Simulation summary

In2Sn2S3 (C2/c)
functional: r2SCAN+rVV10
elastic stiffness C46: 6.5 GPa

Ca2GaRhO6 (P21/c)
functional: r2SCAN
elastic stiffness C46: -3.5 GPa

Rb2OsF2Cl4 (C2/m), neutral point defect Rb_i, 36-atom cell, from the pure elements
functional: HSE06
remark: doubtful: it includes the strain energy of another functional's geometry
energy of formation: -0.31 eV

LiRhP2O7 (P21)
functional: r2SCAN with spin–orbit coupling
magnitude of the valence-band spin splitting: 11 meV
coefficient α of the SOC-induced valence-band spin splitting: 0.08 eV Å
conduction band spin-splitting energy: 12 meV

InAl2NAs2 (I-4m2), +3% biaxial strain in the (001) plane
functional: LDA (VWN)
computed E_gap: 0.00 eV

Zr2AgC (Cmcm)
functional: r2SCAN
lightness (L*): 75
a* coordinate in CIELAB color space: 6
CIELAB b*: 7
chroma C*: 9

Ra4LuIr3O12 (R-3m), 193Ir Mössbauer spectrum
functional: r2SCAN
average isomer shift relative to Ir metal: -0.65 mm/s

Pt2CrSe6 (C2/m), at 300 K
functional: r2SCAN+rVV10
cubic anharmonic force as a percentage of the harmonic force at classical thermal displacements: 17
percentage of the inverse lifetime of heat-carrying phonons due to four-phonon collisions: 7
off-diagonal contribution to lattice thermal conductivity in percent: 1